Simulation summary

r2SCAN+rVV10 predicts that PuNp₂K₃S₆ in C2/m, no. 12 has an electron effective mass me* along the b direction of 2.1 m_e, an a-axis electron effective mass of 3.9 m_e and an electron effective mass perpendicular to the ab plane of 42 m_e.